| compound | space group | functional | result |
|---|---|---|---|
| GdCu2Al3 | P6/mmm | GGA-PBEsol | single-crystal elastic constant C13 63.56 GPa; single-crystal elastic constant C33 211.6 GPa; single-crystal elastic constant C44 82.46 GPa; largest atomic spin magnetic moment 7.001 Bohr magnetons; Hill-averaged Poisson ratio 0.217; longitudinal sound velocity vl (polycrystalline) 5.710 km/s |
| CaCs2I4 | I4/mmm | GGA-PBEsol | single-crystal elastic constant C13 6.11 GPa; single-crystal elastic constant C33 25.01 GPa; single-crystal elastic constant C44 2.53 GPa; Hill-averaged Poisson ratio 0.321; longitudinal sound velocity vl (polycrystalline) 2.223 km/s; vt (polycrystal) 1.141 km/s |
| Sr2OPo | P4/nmm | GGA-PBEsol | single-crystal elastic constant C13 14.44 GPa; single-crystal elastic constant C33 84.01 GPa; single-crystal elastic constant C44 13.93 GPa; Hill-averaged Poisson ratio 0.301 |